Simulation summary

compound; symmetry; method; root-mean-square displacement of O along one axis at 298 K by HSE06 [Å]; mean frequency of O's phonons by HSE06 [cm⁻¹]
Al2SiO5; Pnnm; harmonic phonons in HSE06 (as a correction to r²SCAN's); 0.07; 548